Computed values

HSE06 run on NaCd₂InS₄ in Cm, monoclinic finished: strong-absorption edge at α = 10 × 10⁴ cm⁻¹ = 3.688 eV, power reflection coefficient at 589 nm = 15.84 %, n at 589 nm = 2.322, imaginary refractive index (589 nm) = 0.001, n at 193 nm = 2.313, imaginary refractive index (193 nm) = 1.167
TASK run on MgPb3S3Se in R3m, +4.5% biaxial strain in the (0001) plane, other dimensions held finished: strong-absorption edge at α = 10 × 10⁴ cm⁻¹ = 3.119 eV, power reflection coefficient at 589 nm = 27.49 %, n at 589 nm = 3.204, imaginary refractive index (589 nm) = 0.020, n at 193 nm = 1.023, imaginary refractive index (193 nm) = 1.734
r2SCAN+D3(BJ) run on PtZr2S3Se3 in R3, on the lattice of HfZr2S3Se3 finished: strong-absorption edge at α = 10 × 10⁴ cm⁻¹ = 1.520 eV, power reflection coefficient at 589 nm = 37.30 %, n at 589 nm = 3.631, imaginary refractive index (589 nm) = 1.311, n at 193 nm = 1.789, imaginary refractive index (193 nm) = 1.614
evGW0@PBEsol run on Ag₂B₂SSe₃ in P1, triclinic finished: strong-absorption edge at α = 10 × 10⁴ cm⁻¹ = 3.287 eV, power reflection coefficient at 589 nm = 24.64 %, n at 589 nm = 2.971, imaginary refractive index (589 nm) = 0.000, n at 193 nm = 2.174, imaginary refractive index (193 nm) = 1.964
r²SCAN run on Cd2Pb3S3Se2 in R-3m, on the lattice of Mg2Pb3S3Se2 finished: strong-absorption edge at α = 10 × 10⁴ cm⁻¹ = 2.009 eV, power reflection coefficient at 589 nm = 43.12 %, n at 589 nm = 4.715, imaginary refractive index (589 nm) = 0.705, n at 193 nm = 1.147, imaginary refractive index (193 nm) = 1.766
HSE12 run on Al₃GaO₄ in C2, monoclinic finished: strong-absorption edge at α = 10 × 10⁴ cm⁻¹ = 3.963 eV, power reflection coefficient at 589 nm = 11.02 %, n at 589 nm = 1.994, imaginary refractive index (589 nm) = 0.000, n at 193 nm = 1.896, imaginary refractive index (193 nm) = 0.774
TASK run on Ca₂MgTeS₂ in Immm, orthorhombic finished: strong-absorption edge at α = 10 × 10⁴ cm⁻¹ = 4.621 eV, power reflection coefficient at 589 nm = 14.23 %, n at 589 nm = 2.211, imaginary refractive index (589 nm) = 0.000, n at 193 nm = 2.686, imaginary refractive index (193 nm) = 1.166
r²SCAN run on CaAg2S2 in P-3m1 finished: strong-absorption edge at α = 10 × 10⁴ cm⁻¹ = 3.252 eV, power reflection coefficient at 589 nm = 21.60 %, n at 589 nm = 2.714, imaginary refractive index (589 nm) = 0.232, n at 193 nm = 2.127, imaginary refractive index (193 nm) = 1.686
PBEsol run on CaTeF₆ in C2/m, monoclinic finished: strong-absorption edge at α = 10 × 10⁴ cm⁻¹ = 4.555 eV, power reflection coefficient at 589 nm = 5.783 %, n at 589 nm = 1.633, imaginary refractive index (589 nm) = 0.000, n at 193 nm = 1.454, imaginary refractive index (193 nm) = 0.000
HSE06 run on PbSrAsBr in R3m, rhombohedral finished: strong-absorption edge at α = 10 × 10⁴ cm⁻¹ = 2.499 eV, power reflection coefficient at 589 nm = 27.23 %, n at 589 nm = 3.179, imaginary refractive index (589 nm) = 0.106, n at 193 nm = 1.078, imaginary refractive index (193 nm) = 2.012
HSE06+D3 run on SiNH₆F in R3m, rhombohedral, at p = 2 GPa finished: strong-absorption edge at α = 10 × 10⁴ cm⁻¹ = 8.101 eV, power reflection coefficient at 589 nm = 4.372 %, n at 589 nm = 1.529, imaginary refractive index (589 nm) = 0.000, n at 193 nm = 1.713, imaginary refractive index (193 nm) = 0.000
HLE17 run on CaTiF₆ in R3̄, rhombohedral finished: strong-absorption edge at α = 10 × 10⁴ cm⁻¹ = 5.074 eV, power reflection coefficient at 589 nm = 4.081 %, n at 589 nm = 1.506, imaginary refractive index (589 nm) = 0.000, n at 193 nm = 1.210, imaginary refractive index (193 nm) = 0.181
r²SCAN run on body-centered cubic Ag₃PO₄ finished: strong-absorption edge at α = 10 × 10⁴ cm⁻¹ = 4.158 eV, power reflection coefficient at 589 nm = 12.53 %, n at 589 nm = 2.094, imaginary refractive index (589 nm) = 0.056, n at 193 nm = 2.009, imaginary refractive index (193 nm) = 0.944; vs observed: refractive index 1.975 (cubic H2_1, at 589 nm)
PBEsol run on B₆NP₅ in Pmm2, orthorhombic, under biaxial strain of +3% in the (001) plane, other dimensions fixed finished: strong-absorption edge at α = 10 × 10⁴ cm⁻¹ = 3.349 eV, power reflection coefficient at 589 nm = 29.07 %, n at 589 nm = 3.338, imaginary refractive index (589 nm) = 0.080, n at 193 nm = 2.817, imaginary refractive index (193 nm) = 3.567
M06-SX run on N in C222₁, orthorhombic, at p = 1.5 GPa finished: strong-absorption edge at α = 10 × 10⁴ cm⁻¹ = 10.73 eV, power reflection coefficient at 589 nm = 2.969 %, n at 589 nm = 1.416, imaginary refractive index (589 nm) = 0.000, n at 193 nm = 1.490, imaginary refractive index (193 nm) = 0.000; vs observed: N2 (solid) at ambient pressure: refractive index 1.22 (at 488 nm, 60 K)
rev-vdW-DF2 run on GaGeS₃ in P3̄1m, trigonal finished: strong-absorption edge at α = 10 × 10⁴ cm⁻¹ = 2.017 eV, power reflection coefficient at 589 nm = 37.36 %, n at 589 nm = 4.010, imaginary refractive index (589 nm) = 0.713, n at 193 nm = 2.383, imaginary refractive index (193 nm) = 1.981
r2SCAN+D4 run on Sb₂Te₃ in P2₁/m, monoclinic finished: strong-absorption edge at α = 10 × 10⁴ cm⁻¹ = 0.791 eV, power reflection coefficient at 589 nm = 57.09 %, n at 589 nm = 3.963, imaginary refractive index (589 nm) = 3.509, n at 193 nm = 0.999, imaginary refractive index (193 nm) = 1.646; vs observed: Sb2Te3 (trigonal, R-3m): refractive index 9